r2SCAN run on Cs3AuSn4 in #59 finished: number of electrons in occupied 5p states per Sn atom = 2.9, centre of gravity of the occupied Sn 5p states with respect to the top of the valence band = -1.54 eV
r2SCAN run on ZrFe6Ge4 in #166 finished: bulk modulus = 148 GPa
r2SCAN run on Sc2Nb in C2/m, (001) surface, ending in Sc over Sc finished: work function Φ = 3.64 eV
vdW-DF-cx run on SrLaRh2N2 in #115, neutral vacant N site, 24-atom simulation cell, with respect to the elemental phases (remark: doubtful: it includes the strain energy of another functional's geometry) finished: defect formation energy = 3.66 eV